First-principles data

At the PBEsol+DMFT level, Ni3Pd3InSn [#6] (-1% biaxial strain parallel to (010)) shows a Sommerfeld constant of 14.968 mJ/(mol K²).